Calculated properties

| compound | symmetry | system | method | remark | result | observed |
|---|---|---|---|---|---|---|
| SrCu₄TiO(PO₄)₄ | #90 | - | r²SCAN | - | ∂Eg/∂p 5.0 meV/GPa; calculated dE_g/d ln V -0.42 eV; calculated volume deformation potential of the minimum direct band gap -0.98 eV; logarithmic volume derivative of the magnetic moment -0.02; bulk modulus under hydrostatic loading 83.4 GPa | - |
| VGe₂ | #70 | - | r²SCAN | - | V-3d N(EF) per eV per V atom 0.81; Ge-4s N(EF) per eV per Ge atom 0.020; Ge-4p N(EF) per eV per Ge atom 0.22 | - |
| monoclinic Ga₂O₃(100) on a tetragonal CdSnAs₂(100) substrate | - | - | r2SCAN+rVV10 with HSE06 band edges | - | valence band offset of Ga₂O₃ with respect to CdSnAs₂ -2.52 eV; conduction band offset of Ga₂O₃ with respect to CdSnAs₂ 1.36 eV | - |
| La₂Ru₂Ga₂C | #12 | - | r²SCAN | - | shear elastic modulus 39.1 GPa; Young's modulus E 101 GPa; Poisson's coefficient ν 0.29; D_calc 7.49 g/cm³; bulk modulus under hydrostatic loading 74.2 GPa; universal elastic anisotropy index 0.98 | - |
| Sr₃SnS₄ | #25 | - | r2SCAN+rVV10 | - | E_hull 28 meV per atom; crystal binding energy relative to isolated atoms 4.67 eV/atom; D_calc 3.96 g/cm³; formation energy per atom including spin-orbit coupling -1.970 eV/atom | - |
| Cs3V4O8(TeO3)2Cl | Pnnm | - | HSE06 | - | calculated minimum direct band gap 3.40 eV; calculated band-gap energy (incl. SOC) 3.36 eV | - |
| Co2Ge | Pnma | - | PBEsol+DMFT at 600 K with a fixed double counting, paramagnetic | - | paramagnetic DMFT band gap 0.0 eV; DMFT mass renormalization 1.71; coefficient of the T-linear electronic heat capacity per formula unit in DMFT 20.4 mJ/(mol K²); maximum DMFT instantaneous local moment √⟨m_z²⟩ 1.45 μ_B; max. long-lived local moment mz (DMFT, PM phase) 0.38 μ_B | Co2Ge (hexagonal, P63/mmc): band gap 0 eV (metallic, no gap) |
| CdGa₄Sb₄Se | #160 | +1.6% (0001) biaxial strain, out-of-plane dimension fixed | HSE06 | - | calculated Eg 0.6 eV | - |
| Ba4Au3Ge20 | Pm-3n | - | r²SCAN | - | ⟨q_Bader⟩(Ba) 1.40 e; ⟨q_Bader⟩(Au) -0.80 e; ⟨q_Bader⟩(Ge) -0.16 e | - |
| LaIrPt | #187 | - | r²SCAN | - | unscreened intraband plasma energy 1.54 eV; lowest bare plasma energy over all polarisations 1.49 eV; lowest plasmon energy 12.06 eV; solar absorptance αs (opaque) 44 %; VLT (10 nm film) 14 %; hyperbolic spectral bandwidth Δ(ħω) 0.00 eV | - |
| Rb₂Be(SO₄)₂·2H₂O | #14 | - | HSE06 | - | calculated minimum direct band gap 6.99 eV; calculated band-gap energy (incl. SOC) 6.99 eV | - |
| LaCuO2 | Pnma | - | r²SCAN | - | shear elastic modulus 33 GPa; Young's modulus E 88 GPa | - |
| Mg₂FeTeO₆ | #1 | - | r2SCAN+U and HSE06 | - | highest polar LO phonon frequency 752 cm^-1 | - |
| VCr₈ | #139 | (1 0 0) slab, d_slab = 4.2 Å | r²SCAN | doubtful: the cells may be in different spin or electronic states, so their differences needn't come from the stated change | surface energy σ 2.2 J m-2 | - |
| melt-quenched amorphous TiO₂ | - | Re replacing Ti (Re_Ti), mean across sites | HSE06 | this method failed its lab check; a learned potential made the glass | E(+3/+2) - E_VBM 2.14 eV; E_CBM - E(+3/+2) 2.10 eV; E(+2/+1) - E_VBM 2.71 eV; E_CBM - E(+2/+1) 1.54 eV; E(+1/0) - E_VBM 3.09 eV; donor ionization energy (+1/0) 1.15 eV | - |
| SrLaZnRuO₆ | #4 | - | r²SCAN | - | net spin moment 0.0 μ_B/atom | - |